Computed values

According to r2SCAN, actinium cadmium ruthenium oxide (Ac$_{2}$CdRuO$_{6}$) (P2$_{1}$/c) has a quadrupole coupling size (Ru) of 190 MHz and a highest NQR line (Ru) of 52.9 MHz.
According to r2SCAN, europium magnesium hydride (EuMg$_{2}$H$_{6}$) (P4/mmm) has a quadrupole coupling size (Mg) of 3.41 MHz and a highest NQR line (Mg) of 1.02 MHz.
At the r2SCAN level, sodium technetium fluoride (NaTcF$_{5}$) (C2/c) shows a quadrupole coupling size (Tc) of 55.3 MHz and a highest NQR line (Tc) of 9.17 MHz.
At the r2SCAN level, magnesium platinum indium germanide (Mg$_{3}$PtIn$_{3}$Ge$_{2}$) (P-62m) shows a quadrupole coupling size (In) of 108 MHz, a highest NQR line (In) of 16.9 MHz, a field gradient Vzz (Ge) of -4.17 ×10²¹ V/m², a field gradient's asymmetry (Ge) of 0.00, a quadrupole coupling size (Ge) of 19.7 MHz and a highest NQR line (Ge) of 3.29 MHz.
At the r2SCAN level, Cu$_{2}$ZnSiTeS$_{3}$ (Cm) shows a quadrupole coupling size (Zn) of 8.16 MHz, a highest NQR line (Zn) of 2.38 MHz, a field gradient Vzz (Si) of -0.22 ×10²¹ V/m², a field gradient's asymmetry (Si) of 0.61, a field gradient Vzz (Te) of 40.6 ×10²¹ V/m² and a field gradient's asymmetry (Te) of 0.59.
At the r2SCAN level, intermetallic HfTiMnCo (P4mm) shows a quadrupole coupling size (Ti) of 5.45 MHz, a highest NQR line (Ti) of 1.17 MHz, a field gradient Vzz (Mn) of 1.98 ×10²¹ V/m², a field gradient's asymmetry (Mn) of 0.00, a quadrupole coupling size (Mn) of 15.8 MHz and a highest NQR line (Mn) of 4.73 MHz.
At the r2SCAN level, intermetallic Hf$_{2}$Pd$_{3}$Cu$_{3}$ (R32) shows a quadrupole coupling size (Pd) of 81.0 MHz, a highest NQR line (Pd) of 23.3 MHz, a field gradient Vzz (Cu) of -5.00 ×10²¹ V/m², a field gradient's asymmetry (Cu) of 0.06, a quadrupole coupling size (Cu) of 26.6 MHz and a highest NQR line (Cu) of 13.3 MHz.
According to r2SCAN, SrZnSn(PO$_{4}$)$_{2}$ (P-1) has a quadrupole coupling size (Zn) of 19.0 MHz, a highest NQR line (Zn) of 5.47 MHz, a field gradient Vzz (Sn) of -24.9 ×10²¹ V/m² and a field gradient's asymmetry (Sn) of 0.15.
According to r2SCAN, strontium lutetium copper selenide (SrLuCuSe$_{3}$) (Cmcm) has a quadrupole coupling size (Lu) of 185 MHz, a highest NQR line (Lu) of 38.3 MHz, a field gradient Vzz (Cu) of 1.11 ×10²¹ V/m², a field gradient's asymmetry (Cu) of 0.60, a quadrupole coupling size (Cu) of 5.88 MHz and a highest NQR line (Cu) of 3.11 MHz.
At the r2SCAN+rVV10 level, cesium palladium platinum sulfide (Cs$_{2}$PdPt$_{2}$S$_{4}$) (Fmmm) shows a quadrupole coupling size (S) of 5.33 MHz and a highest NQR line (S) of 2.93 MHz.
According to r2SCAN, NbNiB2 (Pnma) has a quadrupole coupling size (Ni) of 2.54 MHz and a highest NQR line (Ni) of 1.29 MHz.
According to r2SCAN+U, magnesium zinc nickel oxide (Mg$_{30}$ZnNiO$_{32}$) (P4/mmm) has a quadrupole coupling size (Ni) of 2.50 MHz and a highest NQR line (Ni) of 1.25 MHz.
According to r2SCAN, CaAuZn2Si (I4mm) has a quadrupole coupling size (Zn) of 7.26 MHz, a highest NQR line (Zn) of 2.16 MHz, a field gradient Vzz (Si) of 1.47 ×10²¹ V/m² and a field gradient's asymmetry (Si) of 0.00.
According to r2SCAN+rVV10, C$_{10}$H$_{8}$BrNO$_{3}$ (P2$_{1}$) has a quadrupole coupling size (Br) of 591 MHz and a highest NQR line (Br) of 296 MHz.
According to r2SCAN, hafnium palladium aluminum antimonide (Hf$_{2}$Pd$_{2}$AlSb) (I-42d) has a quadrupole coupling size (Al) of 0.895 MHz, a highest NQR line (Al) of 0.269 MHz, a field gradient Vzz (Sb) of 1.87 ×10²¹ V/m², a field gradient's asymmetry (Sb) of 0.00, a quadrupole coupling size (Sb) of 24.6 MHz and a highest NQR line (Sb) of 7.37 MHz.
At the r2SCAN level, LaTaAsO (P4/nmm) shows a quadrupole coupling size (Ta) of 1159 MHz, a highest NQR line (Ta) of 248 MHz, a field gradient Vzz (As) of -2.26 ×10²¹ V/m², a field gradient's asymmetry (As) of 0.00, a quadrupole coupling size (As) of 17.0 MHz and a highest NQR line (As) of 8.50 MHz.
According to r2SCAN, Bi$_{2}$MgMnS$_{4}$Cl$_{2}$ (C2/m) has a quadrupole coupling size (Mg) of 3.31 MHz, a highest NQR line (Mg) of 0.878 MHz, a field gradient Vzz (Mn) of -3.01 ×10²¹ V/m², a field gradient's asymmetry (Mn) of 0.31, a quadrupole coupling size (Mn) of 24.0 MHz and a highest NQR line (Mn) of 7.07 MHz.
At the r2SCAN+rVV10 level, sodium lanthanum selenide (NaLa$_{4}$Se$_{5}$) (I4/m) shows a quadrupole coupling size (La) of 1.59 MHz and a highest NQR line (La) of 0.313 MHz.
At the r2SCAN+U+rVV10 level, cadmium manganese indium chloride (CdMnIn$_{2}$Cl$_{6}$) (R-3) shows a quadrupole coupling size (Cl) of 18.4 MHz and a highest NQR line (Cl) of 9.21 MHz.
At the r2SCAN level, Na$_{3}$SbS$_{3}$ (P2$_{1}$3) shows a quadrupole coupling size (S) of 21.6 MHz and a highest NQR line (S) of 10.8 MHz.
At the r2SCAN level, lanthanum magnesium germanide (LaMgGe) (Pnma) shows a quadrupole coupling size (Mg) of 3.22 MHz, a highest NQR line (Mg) of 0.914 MHz, a field gradient Vzz (Ge) of 8.26 ×10²¹ V/m², a field gradient's asymmetry (Ge) of 0.04, a quadrupole coupling size (Ge) of 39.2 MHz and a highest NQR line (Ge) of 6.53 MHz.
According to r2SCAN, lanthanum zinc gallium germanide (La$_{2}$Zn$_{4}$GaGe$_{3}$) (P-4m2) has a quadrupole coupling size (Ga) of 39.0 MHz and a highest NQR line (Ga) of 19.5 MHz.
According to r2SCAN, Ti3ZnGa2 (P4/mmm) has a quadrupole coupling size (Ga) of 36.8 MHz and a highest NQR line (Ga) of 18.4 MHz.
According to r2SCAN, intermetallic Ca$_{2}$MgPt$_{3}$ (R-3m) has a quadrupole coupling size (Mg) of 12.4 MHz and a highest NQR line (Mg) of 3.72 MHz.
According to r2SCAN, scandium copper antimonide (Sc$_{5}$Cu$_{2}$Sb) (I4/mcm) has a quadrupole coupling size (Sb) of 63.8 MHz and a highest NQR line (Sb) of 19.1 MHz.
According to r2SCAN, intermetallic SrMg$_{4}$Sn$_{2}$ (P4$_{2}$/mnm) has a quadrupole coupling size (Mg) of 3.37 MHz, a highest NQR line (Mg) of 0.973 MHz, a field gradient Vzz (Sn) of 9.17 ×10²¹ V/m² and a field gradient's asymmetry (Sn) of 0.05.
At the r2SCAN+U level, sodium cobalt plutonium chloride (NaCoPuCl$_{6}$) (P-31c) shows a quadrupole coupling size (Co) of 81.1 MHz, a highest NQR line (Co) of 17.4 MHz, a field gradient Vzz (Cl) of -6.82 ×10²¹ V/m², a field gradient's asymmetry (Cl) of 0.65, a quadrupole coupling size (Cl) of 13.5 MHz and a highest NQR line (Cl) of 7.19 MHz.
According to r2SCAN+rVV10, Ba$_{4}$As$_{2}$Te (I4$_{1}$/amd) has a quadrupole coupling size (As) of 29.2 MHz, a highest NQR line (As) of 16.6 MHz, a field gradient Vzz (Te) of 5.22 ×10²¹ V/m² and a field gradient's asymmetry (Te) of 0.00.
According to r2SCAN, barium gold indium germanide (Ba$_{2}$Au$_{6}$InGe) (C2/m) has a quadrupole coupling size (In) of 179 MHz, a highest NQR line (In) of 29.3 MHz, a field gradient Vzz (Ge) of -5.28 ×10²¹ V/m², a quadrupole coupling size (Ge) of 25.0 MHz and a highest NQR line (Ge) of 4.12 MHz.
According to r2SCAN, Li2La2O2TeSe (P4mm) has a quadrupole coupling size (O) of 0.190 MHz, a highest NQR line (O) of 0.051 MHz, a field gradient Vzz (Te) of 5.44 ×10²¹ V/m², a field gradient's asymmetry (Te) of 0.00, a field gradient Vzz (Se) of -2.93 ×10²¹ V/m² and a field gradient's asymmetry (Se) of 0.00.
According to r2SCAN, magnesium gallium germanide (Mg$_{6}$GaGe$_{2}$) (Immm) has a quadrupole coupling size (Ge) of 5.86 MHz and a highest NQR line (Ge) of 0.946 MHz.
According to r2SCAN+U, calcium scandium tungsten oxide (Ca$_{2}$ScWO$_{6}$) (P2$_{1}$/c) has a quadrupole coupling size (Sc) of 15.5 MHz, a highest NQR line (Sc) of 3.31 MHz, a field gradient Vzz (W) of 14.1 ×10²¹ V/m² and a field gradient's asymmetry (W) of 0.64.